When K2ZrO3 (potassium zirconate) [Pnma] is calculated with r2SCAN, the self-trapped hole level depth is 2.18 eV, the self-trapping energy of the hole polaron is 0.70 eV and the energy level above the VBM of a hole self-trapped on O is 2.18 eV.